Simulation summary

Crystal  Symmetry  System  Theory  Remark  Result
trigonal MnPdCoFe3  P3m1  at a pressure of 5 GPa  PBEsol+DMFT  -  highest long-lived on-site d-electron moment in the paramagnetic (PM) phase 3.467 Bohr magnetons; highest instantaneous on-site magnetic moment of the d electrons 3.647 Bohr magnetons
tetragonal WInOF2  P4/mmm  -  r2SCAN+U  -  m_e* 0.37 m₀
Zr6Si2BC  C2/m  1 + 1 superlattice  PET-OMat-S (machine-learned potential)  -  Voigt–Reuss–Hill shear modulus 74.85 GPa; VRH-averaged elastic modulus E 190.0 GPa; maximum phonon frequency at Γ (simulation cell) 556.1 cm⁻¹; polycrystalline Poisson's ratio ν (Hill average) 0.269; speed of sound (longitudinal, polycrystalline) 6.332 km s⁻¹; transverse sound velocity v_t of the polycrystalline aggregate 3.558 km s⁻¹
La4Fe3IrSi4  P-4m2  -  r2SCAN  -  volume 21 Å³/atom
tetragonal Zn2BeSi3As6  I-42d  -  r2SCAN  -  high-frequency dielectric constant ε_∞ (r2SCAN) 10.52
monoclinic GaPt2Mg3Ca2  Cm  -  r2SCAN  -  formation energy from the elements -0.7 eV/atom
orthorhombic SnPd2La2  Immm  -  r2SCAN  -  CIELAB lightness 75; color coordinate a* 0.00; CIELAB b* 6; C* 6
tetragonal Al3GaGd  I4mm  -  HSE03  -  frequency of the lowest Γ-point optical mode (negative values denote imaginary frequencies) 91.77 cm⁻¹
trigonal CoBiTeO6  P-31c  -  r2SCAN+U  -  energy separation between the two highest valence bands 0.21 eV
cubic Sr3NF3  Pm-3m  -  r2SCAN  -  distance between the nearest strontium and fluorine atoms 2.57 Å; distance between the nearest strontium and nitrogen atoms 2.57 Å
Cmmm Nb5B6(010) on Pm-3m HoRh(110)  -  -  r2SCAN+rVV10  -  work of interfacial separation 3.46 J m⁻²; minimum interfacial distance 2.59 Å; work function of Nb5B6 minus that of HoRh 0.19 eV
monoclinic InCoLa4  C2/m  -  r2SCAN+rVV10  -  volumetric mass density 6.84 g/cc; energy relative to competing phases 22 meV per atom; E_coh per atom 4.33 eV/atom; DOS at the Fermi level 0.84 per eV per atom
monoclinic RhRuTa2  C2/m  -  r2SCAN  -  mean atoms-in-molecules (AIM) charge on Ta 1.11 e; mean atoms-in-molecules (AIM) charge on Ru -1.18 e; mean atoms-in-molecules (AIM) charge on Rh -1.04 e
amorphous Ga5In8Te87  -  -  r2SCAN with HSE06's shift  a learned potential made the glass  n at 1550 nm 4.669
rhombohedral CIN  R3m  at a pressure of 2 GPa  r2SCAN+D3(BJ)  -  volume 22 Å³/atom
monoclinic Al2MnSe2S2  C2  -  r2SCAN  -  main component V_zz of the EFG tensor at Mn -2.26 ×10²¹ V/m²; η of the EFG at Mn 0.77; magnitude of the Mn quadrupole coupling constant 18.1 MHz; highest zero-field quadrupole resonance frequency of the Mn nuclei 4.96 MHz; main component V_zz of the EFG tensor at Se -13.5 ×10²¹ V/m²; η of the EFG at Se 0.69
monoclinic Sb2AsS2  C2/m  +4.5% biaxial strain parallel to (100), zero out-of-plane strain  r2SCAN+D3(BJ)  -  strain energy 27.19 meV per atom; average in-plane stress (tensile positive) 3.538 GPa
oldhamite (CaS)  -  (210) slab, top layer CaS, then CaS  r2SCAN  -  mean in-plane tensile surface stress 0.5 N/m
tetragonal Pt2SbS4  I4_1/a  -  r2SCAN  -  partial DOS of Pt 5d states at E_F per eV and Pt atom 0.30; partial DOS of Sb 5s states at E_F per eV and Sb atom 0.26; partial DOS of Sb 5p states at E_F per eV and Sb atom 0.040; partial DOS of S 3p states at E_F per eV and S atom 0.32
K(HF)(H2PO4)  P21/c  holes  r2SCAN+SOC  The holes are so heavy that they may hop rather than move in bands, which the calculation assumes  highest power factor normalised by the relaxation time at 900 K 2.2 ×10¹⁰ W/(m K² s)
monoclinic SbAs3Se6 (001)  P2_1/m  top layer Se, then AsSe, from the bulk band edges  HSE06  -  surface EA 4.2 eV
Sr7H12Br2  P-6  -  r2SCAN  -  relative change in cell parameter a (%) for a relative volume change of 1% 0.35; percentage change in lattice constant c for a volume change of 1% 0.29
amorphous As5Se68Te27  -  -  r2SCAN+rVV10  a learned potential made the glass; this method failed its lab check; its conductivities tend to be low  k_AF (T = 300 K) 0.135 W/(m·K); thermal diffusivity D at T = 300 K 0.109 mm²/s
olivine-type Mn2SiS4  -  -  r2SCAN  -  total magnetic moment per atom 0.0 μB per atom